First-principles data

crystal  space group  method  ΘD (elastic) [K]
Y₄Cu₄O₄SSe₃  P4mm, #99  DFT-PBEsol  344.3
Cs₂LuScS₄  R-3m, #166  DFT-r2SCAN  279.3
FeGa  Pm-3m  DFT-PBEsol  468.5
Mg₃SSe₂  P3m1, #156  DFT-PBEsol  262.8